Simulation summary

[r2SCAN with HSE06 band edges] ordered Mg₀.₂Zn₀.₈S (P3m1), Mg on the Zn site (MgZn), Wyckoff position 1b at (1/3, 2/3, 0.1), growth conditions that minimize the defect formation energy: defect formation energy at mid-gap = 0.01 eV
[DFT (r2SCAN)] CaMo2O4 (P-1), temperature: 300: c-axis lattice thermal conductivity at 300 K from the Boltzmann transport equation with r2SCAN = 14.83 W m-1 K-1
[DFT (r2SCAN)] BaIn₄Ga₂ (Cmmm): E_form = -0.30 eV atom⁻¹
[DFT (r2SCAN)] CaRh₂In₂ (P4/mbm): shear modulus G = 45.0 GPa, E = 120 GPa, ν = 0.33, theoretical density = 8.31 g cm⁻³, bulk modulus = 115 GPa, AU = 0.21
[DFT (r2SCAN)] LaYRu₄P₄ (P4/mmm): electric field gradient Vzz at Ru = 1.74 ×10²¹ V/m², asymmetry parameter of the electric field gradient at Ru = 0.63, abs(CQ) for Ru = 19.4 MHz, highest zero-field quadrupole resonance frequency of the Ru nuclei = 5.45 MHz
[r2SCAN+U] BaMoOF4 (Pbcm): shear modulus G = 24.3 GPa, E = 62.7 GPa, ν = 0.29, theoretical density = 5.17 g cm⁻³, bulk modulus = 42.6 GPa, AU = 1.4
[hybrid DFT (HSE06)] silver cobalt oxide (P6₃/mmc), C-for-O substitution (CO), Wyckoff position 4f (1/3, 2/3, 0.16) (remark: further charges may be stable): ε(0/−) − Ev = 1.29 eV, Ec − ε(0/−) = 1.47 eV, ε(−/2−) − Ev = 2.54 eV, Ec − ε(−/2−) = 0.21 eV
[DFT (r2SCAN)] V3CrPd12 (P4/mmm): V/N = 14.7 Å^3/atom
[r2SCAN+rVV10] Fr₂ZnSe₂ (Ibam): energy offset between the first and second valence bands = 0.02 eV
[r2SCAN+rVV10 shifted to the HSE06 gap] CH₈N₃O₄PS (C2/c): principal refractive index at 589 nm (33° from a) = 1.69, refractive index n along [010] at λ = 589 nm = 1.69, n(589 nm) at 50° from c = 1.73
[r2SCAN+U+rVV10] HfTiCl6 (P-31c): effective mass of conduction electrons within the a–b plane = 3.9 m_0
[r2SCAN with HSE06 band edges] Cu₂In₂SeS₃ (C2), F-for-S substitution (FS), crystallographic site 4c, frac. coords. [0.25, 0.74, 0.72] (remark: further charges may be stable): ε(+/−) − Ev = 0.98 eV, Ec − ε(+/−) = 0.10 eV
[r2SCAN+rVV10 shifted to the HSE06 gap] C₁₂H₁₂N₄O₂S (P1̄): refractive index n (λ → ∞) = 1.94, ε_inf = 3.76, n at 589 nm = 2.07, zero-frequency electronic birefringence Δn(0) = 0.601, birefringence (λ = 589 nm) = 0.764, Abbe number (νd) = 7.5
[DFT (r2SCAN)] La₂Pd₄AuZn₃ (P4̄m2): real part of the dielectric constant at a wavelength of 633 nm = -7.0, ε″(633 nm) = 12
[hybrid DFT (HSE06)] PbFCl-type barium hydride chloride: calculated smallest valence-to-conduction band separation at the same k-point = 4.52 eV, calculated energy gap including spin-orbit interaction = 4.52 eV
[DFT (r2SCAN)] K2SbF6 (P42/mnm): CBM effective mass = 5.20 m_0
[DFT (r2SCAN)] MnPd₂Pb (Fm3̄m), ε_biax = +1.2% in the (001) plane: lowest q = 0 optical phonon frequency ν_opt (minus sign if imaginary) = 86.85 cm-1
[B1WC] NaAuI₆ (P1̄): calculated energy gap = 1.62 eV
[r2SCAN+rVV10] K₃NpCl₆ (R3̄): energy above hull (E_hull) = 64 meV atom⁻¹, crystal binding energy relative to isolated atoms = 3.91 eV atom⁻¹, theoretical density = 2.80 g cm⁻³, heat of formation with spin-orbit effects included = -2.331 eV atom⁻¹
[r2SCAN+rVV10 shifted to the HSE06 gap] C₉H₁₁BrN₂O₃ (P1̄): refractive index for 589 nm light polarised at an angle of 28° to the b-axis = 1.57, principal refractive index at 589 nm (47° from a) = 1.80, n(589 nm) at 10° from c = 1.92
[r2SCAN shifted to the HSE06 gap] MnInAlS₄ (Imma): refractive index n (λ → ∞) = 2.45, ε_inf = 6.01, n at 589 nm = 2.59, zero-frequency electronic birefringence Δn(0) = 0.026, birefringence (λ = 589 nm) = 0.037, lowest photon energy with direct absorption coefficient α_dir ≥ 1 μm⁻¹ = 2.76 eV
[DFT (r2SCAN)] fluorite-type platinum dialuminide: phonon free energy at 50 K = 39 meV atom⁻¹, phonon free energy at 100 K = 36 meV atom⁻¹, phonon free energy at 200 K = 20 meV atom⁻¹, phonon free energy at 298 K = -5 meV atom⁻¹, phonon free energy at 600 K = -124 meV atom⁻¹, phonon free energy at 1000 K = -341 meV atom⁻¹
[r2SCAN+U] NaCeF₄ (I4₁/amd): NN Ce–F separation = 2.40 Å, NN Na–F separation = 2.46 Å
[HSE06 with spin–orbit coupling] Hg₂CdTe₃ (Cc), holes: S (600 K, doping 1e+18 cm⁻³) = -23 μV/K, S (600 K, doping 1e+19 cm⁻³) = 301 μV/K, S (600 K, doping 1e+20 cm⁻³) = 152 μV/K, S (600 K, doping 1e+21 cm⁻³) = 52 μV/K